orthorhombic LaSb3O9 in Cmcm, substitutional Mg impurity at the La site, growth conditions most conducive to defect formation
functional: r2SCAN with HSE06 band edges
remark: further charges may be stable
formation energy with Fermi level at valence band top (charge +1): 3.80 eV
formation energy with Fermi level at valence band top (charge 0): 3.62 eV
formation energy with Fermi level at valence band top (charge -1): 4.59 eV

rhombohedral In4HgP4S in R3m, substitutional F impurity at the S site, growth conditions most conducive to defect formation
functional: r2SCAN+rVV10 with HSE06 band edges
remark: further charges may be stable
formation energy with Fermi level at valence band top (charge +1): 0.10 eV
formation energy with Fermi level at valence band top (charge -1): 2.38 eV

tetragonal AlAg2BSe4 in I-4, Se vacancy, growth conditions most conducive to defect formation
functional: r2SCAN with HSE06 band edges
formation energy with Fermi level at valence band top (charge -4): 12.03 eV

monoclinic AgLa3O6 in P2/m, substitutional F impurity at the O site, site 2l at 0.5 0.25 0.5, in equilibrium with the phases into which the crystal would decompose
functional: r2SCAN with HSE06 band edges
remark: further charges may be stable
formation energy with Fermi level at valence band top (charge +1): -1.25 eV

orthorhombic Ba2Si5N8 in Pmn2_1, N vacancy, lattice site 2a (0 0.8 0.84), growth environment most favourable for its incorporation
functional: r2SCAN with HSE06 band edges
formation energy with Fermi level at valence band top (charge +2): -1.00 eV
formation energy with Fermi level at valence band top (charge +1): -0.42 eV
formation energy with Fermi level at valence band top (charge 0): 2.67 eV
formation energy with Fermi level at valence band top (charge -1): 6.16 eV

orthorhombic Sr7GeN6 in Pbcn, Ge vacancy, chemical potential limit: equilibrium with host decomposition phases
functional: r2SCAN with HSE06 band edges
formation energy with Fermi level at valence band top (charge -3): 9.55 eV
formation energy with Fermi level at valence band top (charge -4): 11.18 eV

orthorhombic CdCu2GeSe2S2 in Fmm2, substitutional Al impurity at the Ge site, growth conditions most conducive to defect formation
functional: r2SCAN with HSE06 band edges
formation energy with Fermi level at valence band top (charge 0): 1.13 eV
formation energy with Fermi level at valence band top (charge -1): 1.18 eV

triclinic Ge8Se7S in P-1, substitutional As impurity at the Ge site, 2i site at (0.35, 0.46, 0.12), under the growth conditions most favorable for the defect
functional: r2SCAN+rVV10 with HSE06 band edges
formation energy with Fermi level at valence band top (charge +1): 0.30 eV
formation energy with Fermi level at valence band top (charge 0): 1.36 eV
formation energy with Fermi level at valence band top (charge -1): 2.05 eV

epsilon-indium(III) sulfide, substitutional Sn impurity at the In site, growth conditions most conducive to defect formation
functional: r2SCAN with HSE06 band edges
formation energy with Fermi level at valence band top (charge +1): -1.27 eV
formation energy with Fermi level at valence band top (charge 0): 0.12 eV

Ba3AlF9 in Pnma, S on F's site, site 4c at 0.36 0.25 0.65, in the growth that favours it most
functional: r2SCAN with HSE06 band edges
remark: further charges may be stable
formation energy with Fermi level at valence band top (charge +3): -6.96 eV
formation energy with Fermi level at valence band top (charge +2): -3.90 eV
formation energy with Fermi level at valence band top (charge 0): 1.86 eV
formation energy with Fermi level at valence band top (charge -1): 6.03 eV

cubic GaIn3P4 in P-43m, substitutional Mg impurity at the In site, growth conditions most conducive to defect formation
functional: r2SCAN with HSE06 band edges
formation energy with Fermi level at valence band top (charge 0): 1.21 eV
formation energy with Fermi level at valence band top (charge -1): 1.26 eV

Sr4SeS3 in C2/m, Sr vacancy, site 4i at 0.37 0 0.13, in the growth that favours it most
functional: r2SCAN+rVV10 with HSE06 band edges
formation energy with Fermi level at valence band top (charge +4): 2.01 eV
formation energy with Fermi level at valence band top (charge +3): 1.93 eV
formation energy with Fermi level at valence band top (charge +2): 1.76 eV
formation energy with Fermi level at valence band top (charge +1): 2.67 eV
formation energy with Fermi level at valence band top (charge 0): 3.32 eV
formation energy with Fermi level at valence band top (charge -1): 3.54 eV

trigonal Mg2SrN2 in P-3m1, native Sr interstitial, growth conditions most conducive to defect formation
functional: r2SCAN with HSE06 band edges
remark: further charges may be stable
formation energy with Fermi level at valence band top (charge 0): 7.17 eV

rhombohedral YRbO2 in R-3m, substitutional Zr impurity at the Y site, growth conditions most conducive to defect formation
functional: r2SCAN with HSE06 band edges
remark: further charges may be stable
formation energy with Fermi level at valence band top (charge +1): -3.35 eV
formation energy with Fermi level at valence band top (charge 0): 1.25 eV

akimotoite (magnesium metasilicate) in R-3, Si-on-Mg antisite defect, growth conditions most conducive to defect formation
functional: r2SCAN with HSE06 band edges
formation energy with Fermi level at valence band top (charge +2): -6.10 eV
formation energy with Fermi level at valence band top (charge 0): 5.03 eV
formation energy with Fermi level at valence band top (charge -1): 12.21 eV
formation energy with Fermi level at valence band top (charge -2): 20.05 eV